First-principles data

Formula  Space group  Theory  Mean longitudinal optical phonon energy ħω_LO [meV]  Electronic dielectric constant used for the polaron calculation  Static relative permittivity εs entering the polaron model
2H-CuGaO2  P63/mmc  r²SCAN  71  5.47  9.9